DFT results

## Ti5WAl2 [I4/mmm, no. 139]
DFT (r2SCAN) results
energy above the ground-state hull: 36 meV per atom
cohesion energy: 5.08 eV per atom
density of states at the Fermi energy: 0.45 per eV per atom
bare Sommerfeld coefficient: 8.48 mJ/(mol K²)
crystallographic density Dx: 6.02 g/cc
energy of formation including the spin-orbit interaction: -0.253 eV per atom

## Hf3InB [Pm-3m]
DFT (r2SCAN) results
energy above the ground-state hull: 18 meV per atom
cohesion energy: 5.98 eV per atom
density of states at the Fermi energy: 0.46 per eV per atom
bare Sommerfeld coefficient: 5.40 mJ/(mol K²)
crystallographic density Dx: 11.39 g/cc
energy of formation including the spin-orbit interaction: -0.454 eV per atom